First-principles data

When K₃AgAl₄O₈ (P2₁2₁2₁) (temperature: 300) is calculated with Boltzmann equation in r²SCAN+rVV10, the mean width of the phonons, as a share of their frequency, in r2SCAN with dispersion forces at 300 K is 4.3 % and the share of the lattice thermal conductivity that is tunnelling between modes in r2SCAN with dispersion forces at 300 K is 65 %.

When B2OS2 (P-3m1) (temperature: 300) is calculated with Boltzmann equation in r²SCAN+rVV10, the mean width of the phonons, as a share of their frequency, in r2SCAN with dispersion forces at 300 K is 1.1 % and the share of the lattice thermal conductivity that is tunnelling between modes at 300 K by the Boltzmann equation in r2SCAN is 0.00 %.